Simulation summary

According to a search for hops corrected in HSE06 (with a learned potential, which alone relaxed some or all structures), holmium pyrogermanate (Ho2Ge2O7) in P41212 has a HSE06 diffusion barrier for interstitial copper along the most favourable path of 1.34 eV. At the HSE06 (on a learned potential's structures, which DFT didn't relax again where its forces were small, with any size correction from that potential's own relaxations, and in HSE06's lattice) level, HfTaO3N in P21 (ion: Cu, by: interstitial, directions: 1) shows a HSE06 diffusion barrier for interstitial copper along the most favourable path of 1.66 eV. At the HSE06 (on a learned potential's structures, which DFT didn't relax again where its forces were small, with any size correction from that potential's own relaxations, and in HSE06's lattice) level, LaV3O9 in P21/m shows a HSE06 diffusion barrier for interstitial copper along the most favourable path of 0.344 eV.